DFT results

[DFT-PBEsol] hexagonal AlC₂Sc₂Ta (P6₃/mmc, #194): mass density = 6.12 g cm⁻³, D(E_F) = 0.43 per eV per atom
[r²SCAN+rVV10] tetragonal HLiS (P4/nmm, #129): mass density = 1.38 g cm⁻³, decomposition energy ΔE_d (compound minus competing phases) = 34 meV atom⁻¹, cohesive energy = 3.18 eV atom⁻¹; vs experimental value: HLiS (P42/mmc): density = 1.38 g/cm³